Simulation summary

Lu2MnSe4 spinel; r2SCAN; total spin moment per formula unit 0.00 μB
cubic PtCuNi [F-43m, cubic]; PBE (remark: another spin order may be lower); magnetic moment per formula unit 0.94 μB